* Mo3Pb (Pm-3n): PET-OMat-S (machine-learned potential) polycrystalline shear modulus in the Voigt-Reuss-Hill approximation 83.38 GPa, Young's modulus (Voigt–Reuss–Hill average) 218.1 GPa, second-order elastic constant C11 323.2 GPa, second-order elastic constant C12 122.0 GPa, second-order elastic constant C44 73.53 GPa, Poisson's ratio from the Hill-averaged bulk and shear moduli 0.308
* HfNi₂B₂ (#139): r2SCAN modulus of rigidity 158 GPa, Young's modulus 392 GPa
* Ti₂SbTe₂ (#166): r2SCAN+rVV10 per-atom electron population of the occupied Te(5s) states 1.8, normalized first moment of the occupied Te 5s projected density of states about EF -11.31 eV, per-atom electron population of the occupied Te(5p) states 4.3, normalized first moment of the occupied Te 5p projected density of states about EF -2.90 eV
* Zr2ZnGa (P4/mmm): PBEsol second-order elastic constant C13 96.41 GPa, second-order elastic constant C33 156.5 GPa, second-order elastic constant C44 88.52 GPa, intraband plasma frequency ωp (isotropic average) 4.375 eV, ħω_p,ab 4.966 eV, ωp ∥ c 2.843 eV
* trigonal La₂O₃(01-11) with a fcc Au(110) overlayer, lattice match 4: r2SCAN+rVV10 (remark: this method failed a lab check: work of separation) work per unit area to separate the interface into two free surfaces 0.944 J m⁻²
* C₁₁H₁₁F₃O₄ (#5): r2SCAN+rVV10 convex hull distance ΔE_hull 300 meV per atom, cohesive energy Ec 4.81 eV/atom, density ρ 1.75 g/cc
* cubic IrP₃(110) with a cubic BeS(110) overlayer: r2SCAN+rVV10 work per unit area to separate the interface into two free surfaces 0.73 J m⁻², shortest nearest-neighbor distance across the interface 2.11 Å, interfacial dipole energy -0.30 eV
* CuTa₄Te₄Se₄ (#216): r2SCAN real part of the dielectric function at 633 nm 7.3, dielectric loss factor ε″ at 633 nm wavelength 6.9
* MgAl₂SiAs₄ (#82): HSE06 formation energy from the elements -0.47 eV/atom
* Zn₄Te₃S (#31): HSEsol static k value 9.5
* CaVₓSn₁₋ₓO₃ (x = 0.125) (#62), disordered solid solution: r2SCAN+U mixing enthalpy ΔH_mix 9.0 meV per atom, symmetric Margules parameter W 0.410 eV per shared site, density ρ 5.40 g/cc, excess volume over the linear Vegard interpolation between end members 0.2 %
* C₁₂H₁₆B₂CaO₆ (#2): r2SCAN+rVV10 hole effective mass along the a axis 7.7 m₀, mh* (6° from b) 21 m₀, mh* (6° from c*) 48 m₀
* La₃InS₆ (#18): r2SCAN convex hull distance ΔE_hull 0.0 meV per atom, cohesive energy Ec 5.29 eV/atom, density ρ 4.93 g/cc; vs experiment: density = 5.1 g/cm³ (La3InS6 type, single crystal, X-ray density)
* Ni₅O₄(O₂) (#166): r2SCAN computed bandgap 1.96 eV
* BeZn₆Te₇ (#146): PBEsol me* 0.10 m₀
* Na₂In₂GeS₆ (#9): MS2 formation energy from the elements -0.83 eV/atom
* GdScO₃ (gadolinium scandium oxide) (#167): r2SCAN linear pressure coefficient of Eg 13.6 meV/GPa, computed volumetric deformation potential of the energy gap -2.22 eV, computed direct band gap deformation potential ∂Eg,dir/∂ln V -2.40 eV, relative change in magnetic moment per unit volumetric strain, (dM/M)/(dV/V) 0.01, bulk modulus B 163 GPa
* Mg₂Sn₂As₃P (#5): HSE06 net spin moment 0.00 μB/atom
* K₄Bi₂O₅ (#2): r2SCAN per-atom electron population of the occupied K(3p) states 6.0, centre of gravity of the occupied K 3p states with respect to the top of the valence band -12.34 eV, per-atom electron population of the occupied Bi(6s) states 1.5, centre of gravity of the occupied Bi 6s states with respect to the top of the valence band -8.28 eV, per-atom electron population of the occupied Bi(6p) states 1.7, centre of gravity of the occupied Bi 6p states with respect to the top of the valence band -2.60 eV
* RbFeRu₂O₈ (#12): r2SCAN+U ⟨q_Bader⟩(Rb) 0.91 e, ⟨q_Bader⟩(Fe) 1.93 e, ⟨q_Bader⟩(Ru) 2.15 e, ⟨q_Bader⟩(O) -0.89 e
* Ca2Mn4PbGe3 (Amm2), on the lattice of Ba2Mn4PbGe3: PET-OMat-S (machine-learned potential) (remark: doubtful: it relaxed to a cell whose proportions differ from the given one's by over 8%) frequency of the lowest Γ-point optical mode (negative values denote imaginary frequencies) 44.03 1/cm
* CaMg₂₈HgCr₂O₃₂ (#69): HSE06 formation energy from the elements -2.61 eV/atom
* CuZn₂AlTe₄ (#121): r2SCAN+rVV10 stiffness matrix element C11 77.7 GPa, stiffness matrix element C12 43.7 GPa, stiffness matrix element C13 44.5 GPa, stiffness matrix element C33 77.5 GPa, stiffness matrix element C44 35.5 GPa, stiffness matrix element C66 35.1 GPa
* PbZnCl₄ (#141): r2SCAN+rVV10 shifted to the HSE06 gap photon energy hν at the 1 per micron onset of direct absorption 5.10 eV, computed E_onset − Eg 0.08 eV, photon energy hν at the 10 per micron onset of direct absorption 5.18 eV, direct absorption coefficient at 589 nm 0.00 per μm, ideal solar cell efficiency η (thickness L = 0.5 μm, direct absorption) 0.0 %